{"compound": "MgZnTe2", "space_group": "I-42d", "method": "r2SCAN+rVV10", "B/G ratio": 2.53, "v_l [km s⁻¹]": 3.83, "transverse elastic wave velocity v_t [km s⁻¹]": 1.95, "v_m [km s⁻¹]": 2.18, "Debye temperature (Θ_D) [K]": 208, "minimum phonon thermal conductivity [W m-1 K-1]": 0.44}